Formula  Symmetry  Case  experimental value  Functional  Share of the density of states projected onto magnetic ions at the poorer gap edge in dynamical mean-field theory (0 if there is no gap or a wide band sets it) [%]  Electronic heat capacity coefficient by DMFT [mJ/(mol K²)]
CoS<sub>2</sub>  No. 58  double counting: fixed, bands: r2scan, kelvin: 600  CoS2 (pyrite, Pa-3): Sommerfeld coefficient = 21 mJ/(mol K²) (single crystal)  r2SCAN+DMFT at 600 K with a fixed double counting  0.00  22.5